film of Bi$_4$Se$_3$(0001) (R-3m) on CaCN$_2$(01-12) (R-3m); r2SCAN+rVV10 (remark: this method failed a lab check: work of separation); interface separation energy: 0.33 J m⁻²
film of AlInN$_2$(010) (Pmc2$_1$) [wurtzite (10-10)] on InN(11-20) (P6$_3$mc), fit 2; r2SCAN+rVV10; interface separation energy: 1.74 J m⁻²; shortest distance across the interface: 1.56 Å; interfacial dipole: -0.325 eV